Calculations on Tl3Bi2NpS6 in C2/m, #12 with r2SCAN+rVV10 shifted to the HSE06 gap yield a calculated onset–gap separation (E_onset − E_gap) of 0.54 eV, a photon energy hν at the 10 per micron onset of direct absorption of 2.74 eV, a direct contribution to the absorption coefficient at 589 nm of 3.1 per μm and an ideal solar cell efficiency for a 0.5 μm thick absorber with direct absorption only of 19.2 %.

Calculations on a rhombohedral AlF3 (01-12)/tetragonal Sr4As2O (001) heterostructure with r2SCAN+rVV10 with HSE06 band edges yield a hole barrier from AlF3 into Sr4As2O of -9.20 eV and an electron barrier from Sr4As2O into AlF3 of -0.20 eV.

Calculations on the (001) facet of Ba2Ag4In3Sn in P-4m2, #115 (top layer half a layer of Ba, then Ag) with DFT (r2SCAN) yield a work function of 1.8 eV.

Calculations on schneiderhöhnite (Fe4As5O13) with r2SCAN+U yield a B0 of 50 GPa.